DFT results

## In5S7 (space group C2/m, monoclinic)
r2SCAN, harmonic results
lowest Γ-point optical phonon frequency (r2SCAN, negative if imaginary): 25 cm^-1
largest vibrational wavenumber at the Brillouin-zone centre (r2SCAN, LO shift omitted): 335 cm^-1
lowest r2SCAN phonon frequency at zone-boundary points q = G/2 (negative if imaginary): 17 cm^-1
phonon ω_min (r2SCAN, negative if imaginary, else 0): 0 cm^-1
ω_max (r2SCAN): 338 cm^-1
first moment of the normalized r2SCAN phonon density of states: 171 cm^-1

## xenotime-type ScAsO4
r2SCAN, harmonic results
lowest Γ-point optical phonon frequency (r2SCAN, negative if imaginary): 96 cm^-1
largest vibrational wavenumber at the Brillouin-zone centre (r2SCAN, LO shift omitted): 912 cm^-1
lowest r2SCAN phonon frequency at zone-boundary points q = G/2 (negative if imaginary): 96 cm^-1
phonon ω_min (r2SCAN, negative if imaginary, else 0): 0 cm^-1
ω_max (r2SCAN): 967 cm^-1
first moment of the normalized r2SCAN phonon density of states: 414 cm^-1